Simulation summary

Cs2TlBi2 (C2/c) by r2SCAN+rVV10 → D(E_F) with spin-orbit interaction 0.23 per eV per atom